Calculated properties

formula; symmetry; theory; result
Ca2Co2O5; Cc; PBE+U; "conventional cell volume (36 atoms) 446.0 Å³; volume per atom 12.39 Å³"
MgAg2; Cmcm; r²SCAN; "volume of the conventional unit cell (12 atoms) 212.5 Å³; volume per atom 17.71 Å³"
Nb4Li3; P6/mmm; r2SCAN+rVV10; "unit-cell volume 114.6 Å³; number of atoms in the cell 7"
Na2BaSrB2O6; Cm; PET-OMAD-S (machine-learned potential); "volume of the conventional unit cell 307.3 Å³; number of formula units Z 2"
Cs4U3Mo3O20; P1; HSE; unit cell volume (Z = 1) 590.4 Å³
HfSiO4; P4/nbm; PET-MAD-S 1.6+D3(BJ) (machine-learned potential); unit cell volume (Z = 2) 114.4 Å³
CaZr2Ru2; I4/mmm; rev-vdW-DF2; "volume of the conventional unit cell (Z = 2) 218.0 Å³; volume per atom 21.80 Å³"
AcPaHf2N4; R-3m; r²SCAN; "volume of the conventional unit cell (hexagonal axes) 339.6 Å³; number of atoms in the cell 24"
C4H5N3O5; Cmc2_1; r2SCAN+rVV10; "unit cell volume 622.2 Å³; number of formula units Z 4"
PbSn2Be2Te5; I4mm; PET-OMat-S (machine-learned potential); "cell volume V 579.9 Å³; number of formula units Z 2"
Ta2RuRh; Fm-3m; SG4; "unit cell volume 250.4 Å³; number of formula units Z 4; volume per atom 15.65 Å³"
SrPd3Ag2; P6/mmm; GGA-PBEsol; "cell volume V (6 atoms) 114.2 Å³; volume per atom 19.03 Å³"
ordered Cs0.5Rb0.5IO3; Pm; r²SCAN; "conventional cell volume 196.9 Å³; number of atoms in the cell 10"
PbCrF6; R-3m; GGA-PBEsol; "volume of the conventional unit cell (hexagonal axes, 24 atoms) 303.2 Å³; volume per atom 12.63 Å³"
Ba2Ag2CSe; P-6m2; PET-MAD-S 1.6 (machine-learned potential); "cell volume 153.3 Å³; number of atoms in the cell 6; volume per atom 25.55 Å³"
CoCu2Al3; P4/mmm; r²SCAN; "unit cell volume 74.40 Å³; number of formula units Z 1"
ZrTiN2; P4/mmm; GGA-PBEsol; "cell volume 43.09 Å³; number of formula units Z 1"
Fe2NiGe2; Pmma; r²SCAN; "unit cell volume (10 atoms) 131.7 Å³; volume per atom 13.17 Å³"
CsC8P; P21/m; r2SCAN+rVV10; "unit-cell volume 307.8 Å³; number of formula units Z 2; volume per atom 15.39 Å³"
Mo2CrNbN4; P-3m1; TM; "cell volume V 77.92 Å³; number of atoms in the cell 8; volume per atom 9.740 Å³"
Os3Pt; I4/mmm; r²SCAN; "unit-cell volume 114.2 Å³; number of atoms in the cell 8; volume per atom 14.28 Å³"
La5FeAg2; Pbam; PET-OMat-S (machine-learned potential); "volume of the conventional unit cell 483.1 Å³; number of formula units Z 2; volume per atom 30.19 Å³"
rock-salt TaC; Fm-3m; PET-OMat (a learned potential that was trained on PBE), at its own relaxed structure and not DFT's; "cell volume 89.76 Å³; number of formula units Z 4"
Y4Ni3Ag; Pmm2; r²SCAN; "volume of the conventional unit cell (8 atoms) 169.1 Å³; volume per atom 21.14 Å³"
Ge4S2SeTe; Pm; r2SCAN+rVV10; "conventional cell volume 190.0 Å³; number of formula units Z 1"
Ta2Co; I4/mcm; EAM (force field); "unit-cell volume 188.8 Å³; number of formula units Z 4"
Mg2SiS4; Fd-3m; GGA-PBEsol; volume of the unit cell (56 atoms) 1039 Å³
Cs2NaTiBr6; Fm-3m; r2SCAN+rVV10; unit cell volume (Z = 4) 1288 Å³
AgNbN2; R-3m; r²SCAN; "unit cell volume (hexagonal axes) 161.4 Å³; number of formula units Z 3"
Ta2TiVFe2; C2/m; HSE; "unit-cell volume 168.5 Å³; number of formula units Z 2"
Zn(OH)2; P212121; r2SCAN+D4; cell volume (Z = 4) 206.6 Å³
Cr3Si-type V3Ge; -; HSE12; "volume of the unit cell 104.5 Å³; number of formula units Z 2; volume per atom 13.07 Å³"